Computed values

HSE gives MgS (R3m) a computed smallest valence-to-conduction band separation at the same k-point of 4.53 eV and a computed E_gap with SO coupling of 4.52 eV.
HSE gives VMgO2 (R-3m) a computed smallest valence-to-conduction band separation at the same k-point of 3.53 eV.
HSE gives RbLaSe2 (R-3m) a computed smallest valence-to-conduction band separation at the same k-point of 3.38 eV, a computed E_gap with SO coupling of 2.85 eV and a computed minimum direct band gap with spin-orbit coupling of 3.23 eV.
HSE predicts that C11H16NO5P (P2_1) has a computed smallest valence-to-conduction band separation at the same k-point of 5.17 eV and a computed E_gap with SO coupling of 5.17 eV.